## RbAgTiF6 [P312, no. 149]
DFT (r2SCAN) results
valence-band separation Ev1 − Ev2: 0.00 eV

## MgBr2(0001)/trigonal La2O3(0001) heterojunction, coincidence cell 2
r²SCAN+rVV10 with HSE06 band edges results
VBO (MgBr2 − La2O3): -1.86 eV
CBO (MgBr2 − La2O3): -1.67 eV

## Al4NAs2P [I-4, no. 82]
DFT (r2SCAN) results
V/N: 18.3 Å3/atom

## NiCuTe [F-43m], at 10 GPa
hybrid DFT (HSE06) results
lowest optical-branch frequency at the BZ center (negative for an imaginary mode): 143.0 cm-1